Calculated properties

r2SCAN+U predicts that NdNiB5O10 (P21/c) has an elastic constant (C46) of 2.7 GPa.